Simulation summary

- ZrVMo2N4 (P-1): N12 (remark: doubtful: it includes the strain energy of another functional's geometry) heat of formation -0.72 eV per atom
- Mg3S2Se (Immm): r2SCAN heat of formation -1.61 eV per atom
- La2PdGe2 (C2/m): r2SCAN average interband dielectric loss factor ε″ over the 800–2500 nm band 22
- OsBrCl4 (P-1): r2SCAN+rVV10 energy above the convex hull 0.0 meV per atom, cohesive energy Ec 3.14 eV per atom, density ρ 4.54 g cm⁻³, formation energy with SOC -0.589 eV per atom
- Tl3MoF6 (C2/m): r2SCAN+U (remark: the magnetic order is undecided) maximum local magnetic moment 1.74 μ_B, net magnetization 0.18 T, E(lowest non-FM order) − E(FM) 0.0 meV per magnetic atom
- MgCuSi (Imm2): r2SCAN plasma energy ħω_p 5.64 eV, rms electron group velocity at EF 9.42 ×10⁵ m/s, ρ0 × λ 15.3 ×10⁻¹⁶ Ω m², lowest free-carrier plasma energy 5.20 eV, Drude plasma energy (maximum over directions) 6.35 eV, ρλ along the most favorable axis 11.8 ×10⁻¹⁶ Ω m²
- ZnCrPuO₆ (P3̄1c): r2SCAN+U main component Vzz of the EFG tensor at Zn 0.074 ×10²¹ V/m², ηQ(Zn) 0.00, modulus of the zinc nuclear quadrupole coupling e²Qq/h 0.218 MHz, maximum zinc nuclear quadrupole resonance (NQR) frequency 0.065 MHz, main component Vzz of the EFG tensor at Cr -0.052 ×10²¹ V/m², ηQ(Cr) 0.00
- CuGaOS (P21/c), Ga vacancy, in the growth that favours it most: r2SCAN with HSE06 band edges (remark: further charges may be stable) energy of formation for net charge -2 with the electron chemical potential at the VBM 4.08 eV, energy of formation for net charge -3 with the electron chemical potential at the VBM 4.77 eV